Calculated properties

Cd5Pb3S7Te (Cm)
functional: M11
calculated direct gap E_g,dir: 6.982 eV
median optical transition energy: 10.14 eV

Ga24Sb9Se67 glass (at.%)
functional: r²SCAN+rVV10
remark: a learned potential made the glass
harmonic c_V at 500 K: 0.304 J g⁻¹ K⁻¹
harmonic c_V at 600 K: 0.306 J g⁻¹ K⁻¹

Cs2F6Ru (I4/mmm)
functional: r2SCAN
per-atom electron population of the occupied Cs(5p) states: 6.0
normalized first moment of the occupied Cs 5p projected density of states about the VBM: -7.31 eV
per-atom electron population of the occupied Ru(4d) states: 5.6
normalized first moment of the occupied Ru 4d projected density of states about the VBM: -4.08 eV
per-atom electron population of the occupied F(2p) states: 5.6
normalized first moment of the occupied F 2p projected density of states about the VBM: -4.67 eV

Ra3Ti2O7 (I4/mmm)
functional: r2SCAN
energy above the ground-state hull: 38 meV/atom
cohesive energy per atom: 6.00 eV/atom
density: 8.12 g/cm³
DFT+SOC formation energy: -3.194 eV/atom

B2BeMn2 (Cmmm)
functional: r2SCAN
calculated E_gap: 0.00 eV

C15H15Cl2N3O4 (P-1)
functional: r²SCAN+rVV10
formation enthalpy: -0.24 eV/atom

As4BeCdSn2 (I-4)
functional: r²SCAN + SOC
VB split-off energy: 0.32 eV
spin splitting ΔE_VB: 0.00 meV
VB spin-splitting coefficient α: 0.20 eV Å
energy separation of the spin-split conduction bands: 0.00 meV
conduction band spin splitting parameter α_c: 0.22 eV Å

Au4Lu (I4/m)
functional: PBEsol + SOC
Drude plasma frequency in the a direction: 4.9 eV
Drude plasma energy ħω_p in the c direction: 5.0 eV

amorphous Si58Y30Sc12 oxynitride with 5% N
functional: r2SCAN
remark: a learned potential made the glass
ΔE_f: -3.168 eV/atom

LaNi8Sc3 (P3m1)
functional: r2SCAN
PDOS(E_F) of lanthanum 5d orbitals per eV per atom of La: 0.50
PDOS(E_F) of lanthanum 4f orbitals per eV per atom of La: 0.064
PDOS(E_F) of scandium 3d orbitals per eV per atom of Sc: 0.49
PDOS(E_F) of nickel 3d orbitals per eV per atom of Ni: 0.60

BrGa2ILa2 (P3m1)
functional: r²SCAN+rVV10
V/N: 30.7 A^3/atom

CoFePd3 (P2_1/m)
functional: r2SCAN
average Bader volume per Fe atom: 10.7 Å3
average Bader volume per Co atom: 11.2 Å3
average Bader volume per Pd atom: 15.6 Å3

TiV2W5 (I4/mmm)
functional: r2SCAN
reflectivity at 450 nm: 55 %
reflectivity at 550 nm: 56 %
reflectivity at 633 nm: 58 %
reflectivity at 650 nm: 58 %

Au2La3Sn4 (C2/m)
functional: r2SCAN
imaginary part of the interband dielectric function at 3 eV: 14
imaginary part of the interband dielectric function at 5 eV: 8.7

Ca2GaPt3Si4 (P-4m2)
functional: r2SCAN
remark: metallic, and in good metals electrons carry most of the heat
Pugh's ratio B/G: 3.34
longitudinal wave speed c_L: 4.66 km s⁻¹
transverse speed of sound: 2.15 km s⁻¹
average elastic wave velocity v_m: 2.43 km s⁻¹
Θ_D: 278 K
theoretical minimum κ_L: 0.74 W/m-K

Cs5CuSb2 (R-3m)
functional: LDA
CBM effective mass: 0.19 m0

diindium selenide (In2Se) (Pnnm)
functional: r²SCAN+rVV10
average Bader volume per In atom: 26.2 Å3
average Bader volume per Se atom: 30.9 Å3

monoclinic zirconium oxide (P2_1/c), C-Ca pair (C_{O}–Ca_{Zr})
functional: r2SCAN
remark: the host may rearrange around C_O–Ca_Zr(+1)
metastable (+1/0) level relative to the valence band maximum: 2.66 eV

WCrNiIr (Pmmm)
functional: r2SCAN
electric field gradient V_zz at W: 6.91 ×10²¹ V/m²
electric field gradient V_zz at Cr: -2.92 ×10²¹ V/m²
EFG asymmetry (Cr): 0.05
magnitude of the Cr quadrupole coupling constant: 10.6 MHz
highest ν_NQR(Cr): 5.30 MHz

Ag2HfS3 (C2/m)
functional: r2SCAN
energy above the ground-state hull: 58 meV/atom
cohesive energy per atom: 4.40 eV/atom
density: 6.81 g/cm³
DFT+SOC formation energy: -0.902 eV/atom

Ag6MgZn12 (R-3m)
functional: r2SCAN
real permittivity ε′ at 633 nm: -14
imaginary part of the dielectric constant at a wavelength of 633 nm: 34

NiRh8 (I4/mmm)
functional: SevenNet-l3i5 (machine-learned potential)
lowest zone-centre optic mode frequency (negative when imaginary): 110.1 cm⁻¹

BaLaZnRuO6 (P1)
functional: r2SCAN
stiffness coefficient c11: 228 GPa
stiffness coefficient c12: 116 GPa
stiffness coefficient c13: 101 GPa
stiffness coefficient c22: 248 GPa
stiffness coefficient c23: 108 GPa
stiffness coefficient c33: 240 GPa

Cu4LiTh (F-43m)
functional: r2SCAN
modulus of rigidity (G): 38 GPa
E: 102 GPa